{"formula": "copper mercury gallium telluride CuHg2GaTe4", "sg": "I-42m", "xc": "r²SCAN+rVV10", "remark": "without LO-TO splitting", "ω_max(Γ) [cm^-1]": 194}
{"formula": "cubic BaF2", "sg": "Fm-3m", "case": "K-on-Ba substitution", "xc": "DFT-HSE06", "remark": "further charges may be stable", "(0/-) charge transition level above the VBM [eV]": 1.13, "(0/-) charge transition level below the CBM [eV]": 7.63}
{"formula": "CsGd2CuTeS3", "sg": "Cmcm", "xc": "r²SCAN+rVV10", "magnitude of the spin contribution to the gadolinium magnetic moment in the presence of SOC [μ_B]": 6.93}
{"formula": "Ca4PdAg", "sg": "C2/c", "xc": "DFT-r2SCAN", "calculated electronic band gap [eV]": 0.00}
{"formula": "lithium tantalum niobium oxide Li4TaNb3O12", "sg": "R3", "case": "small electron polaron", "xc": "DFT-r2SCAN", "self-trapping energy [eV]": 0.44, "energy level below the conduction band minimum [eV]": 1.14, "distortion energy E_dist [eV]": 0.70}
{"formula": "Ca4Al2Si2O11", "sg": "C2", "xc": "DFT-r2SCAN", "calculated electronic band gap [eV]": 5.57}
{"formula": "Pb4Ti2Ta2O13", "sg": "C2221", "case": "(100) surface", "xc": "DFT-r2SCAN", "surface IP [eV]": 5.73}
{"formula": "calcium bismuth gallium oxide CaBiGaO4", "sg": "Cmcm", "xc": "DFT-r2SCAN", "electron band mass [m₀]": 0.77}
{"formula": "indium selenide InSe3", "sg": "P1", "case": "negative charge carriers (e⁻)", "xc": "HSE06+SOC", "(PF/τ)_max (600 K) [×10¹⁰ W/(m K² s)]": 16, "(PF/τ)_max (900 K) [×10¹⁰ W/(m K² s)]": 26}
{"formula": "Rb3Na4Au4", "sg": "Immm", "xc": "DFT-r2SCAN", "Re ε_r at 633 nm wavelength": -0.52, "imaginary part of the dielectric function at 633 nm": 4.1}
{"formula": "zinc indium tin phosphide ZnIn3SnP5", "sg": "C222", "case": "temperature: 300", "xc": "Boltzmann equation in PET-MAD, on a structure that the potential relaxed and DFT didn't", "mean LTC at 300 K (phonon Boltzmann equation, machine-learned force field) [W/(m K)]": 29.13, "lattice thermal conductivity along the most conductive direction at 300 K from the Boltzmann transport equation with a machine-learned potential [W/(m K)]": 31.05, "smallest eigenvalue of κ_lat (ML potential, phonon BTE, T = 300 K) [W/(m K)]": 25.88, "MLIP-based Boltzmann-transport lattice thermal conductivity anisotropy (highest/lowest direction) at 300 K": 1.20, "MLIP-BTE average κ_lat at 300 K with no isotope scattering [W/(m K)]": 31.02, "Γ_4ph/Γ_total of heat-carrying modes (300 K, BTE, ML potential) [%]": 21.8}
{"formula": "barium bismuth cobalt oxide Ba2BiCoO5", "sg": "Cmc21", "xc": "r²SCAN+U", "V_zz at the Bi nucleus [×10²¹ V/m²]": -64.5, "Bi-site field-gradient asymmetry parameter": 0.20, "abs(C_Q) for Bi [MHz]": 659, "highest ν_NQR(Bi) [MHz]": 109, "V_zz at the Co nucleus [×10²¹ V/m²]": -7.31, "Co-site field-gradient asymmetry parameter": 0.65}
{"formula": "silver gold oxide AgAuO2", "sg": "I4122", "xc": "DFT-r2SCAN", "Im ε_inter at ħω = 3 eV": 4.2, "Im ε_inter at ħω = 5 eV": 4.9}
{"formula": "lithium cobalt chromium sulfide Li2CoCrS4", "sg": "C2/m", "xc": "DFT-r2SCAN", "effective hole mass along a direction tilted 4° from the c axis [m₀]": 2.1, "hole effective mass along b [m₀]": 2.9, "hole mass 4° off the bc-plane normal [m₀]": 6.3}
{"formula": "molybdenum aluminum germanide Mo2AlGe3", "sg": "P1", "xc": "DFT-r2SCAN", "formation energy [eV per atom]": -0.19}
{"formula": "CaPd5 intermetallic", "sg": "P6/mmm", "xc": "linear response in r²SCAN", "r2SCAN e-ph coupling parameter λ (incl. SOC correction, if any)": 0.44}